Computed values

Within PBE0, RuCoF₈ (#2) is found to have an electronic band gap at the PBE0 level of 3.72 eV.

RaGe₂Br₆ (#123) was studied in PBE0, where its electronic band gap at the PBE0 level equals 1.72 eV.

Within PBE0, Ga₂LiBrCl₆ (#9) is found to have an electronic band gap at the PBE0 level of 6.31 eV.

AlRbSi₂O₆ (#20) was studied in PBE0, where its electronic band gap at the PBE0 level equals 7.31 eV.